Simulation summary

DFT-r2SCAN run on orthorhombic Ta₂Rh₅Ga in #55 finished: calculated band gap with spin-orbit coupling = 0.00 eV
r2SCAN+rVV10 run on rhombohedral Ti₂Te₃ in #148 finished: calculated band gap with spin-orbit coupling = 0.00 eV
DFT-r2SCAN run on hexagonal CaCuSb in #187 finished: calculated band gap with spin-orbit coupling = 0.00 eV
DFT-HSE06 run on Sr₂.₇Ba₀.₃V₂O₈ in #166, random solid solution (remark: The cell didn't keep the structure that is given, since the atoms of one kind of site moved 0.20 Å together, so its values are those of a distorted form) finished: calculated band gap with spin-orbit coupling = 5.33 eV, calculated least direct gap = 5.57 eV